- Mg3Co3MnO8 (R-3m): PBE+U (remark: another spin order may be lower) magnetic moment 6.0 μB per formula unit
- Y2Ru3Fe3Si4 (No. 10): DFT-PBEsol (remark: another spin order may be lower) magnetic moment 4.07 μB per formula unit
- MgNiAsCl (No. 187): DFT-PBEsol (remark: doubtful; another spin order may be lower) magnetic moment 0.84 μB per formula unit
- LiBaSn3 (No. 62): DFT (r2SCAN) magnetic moment 0.00 μB per formula unit
- CsBiMgSe3 (No. 11): r²SCAN+rVV10 magnetic moment 0.00 μB per formula unit
- Cs4CuInGe2S8 (No. 5): HSEsol magnetic moment 0.00 μB per formula unit
- SrGaO(BO3) (No. 37): DFT (r2SCAN) magnetic moment 0.00 μB per formula unit
- CsYbGaS3 (No. 63): r²SCAN+rVV10 magnetic moment 0.15 μB per formula unit